Compound; Symmetry; Theory; Remark; Result
Tm4Ir7Ge6; Im-3m; r²SCAN, from the Fermi surface; -; ⟨ħω_p⟩ 2.63 eV
cubic K3Bi; Fm-3m; r²SCAN+rVV10; -; "n-type DOS effective mass 0.11 m₀; effective density of states in the conduction band at 300 K 9.6e+17 cm⁻³; energy separation to the next conduction band 2.31 eV; effective mass of a hole (m*h) 4.7 m₀; hole DOS mass mdh 11 m₀; NV (300 K) 9.7e+20 cm⁻³"
monoclinic CsAmW2O8; C2/c; DFT (r2SCAN); -; "average QTAIM atomic volume of Cs 29.2 Å^3; average QTAIM atomic volume of Am 17.5 Å^3; average QTAIM atomic volume of W 9.2 Å^3; average QTAIM atomic volume of O 13.3 Å^3"
rhombohedral CdZn4Te5; R3m; DFT (PBEsol); -; "hole conductivity effective mass (directional harmonic mean) 0.238 m₀; G_VRH 21.13 GPa; modulus of elasticity (Hill average) 55.22 GPa; c11 77.09 GPa; c12 35.14 GPa"
tetragonal BaScTe2F; P4/mmm; DFT (PBEsol); without LO-TO splitting; maximum zone-center phonon frequency (no LO-TO splitting) 322 cm-1
trigonal ScMg4Zn7; P3m1; DFT (r2SCAN); -; "EFG tensor eigenvalue Vzz for Sc -0.29 ×10²¹ V/m²; asymmetry parameter of the electric field gradient at Sc 0.00; absolute value of the nuclear quadrupole coupling constant of scandium 1.55 MHz; highest-frequency Sc NQR line 0.332 MHz"
P6422 TaSi2(10-10) on R-3m Bi(01-12); -; r²SCAN+rVV10; -; "W_sep 1.64 J m-2; shortest interatomic distance across the interface 2.75 Å; junction contact potential -0.17 eV"
CaLa2MgIr; P4/mmm; DFT (r2SCAN); -; "unscreened Drude plasma energy 3.22 eV; smallest principal value of unscreened ħω_p 2.76 eV; lowest plasmon energy 11.29 eV; solar absorptance αs (opaque) 43 %; visible light transmittance of a 10 nm film 30 %; spectral width of the indefinite-permittivity range 0.00 eV"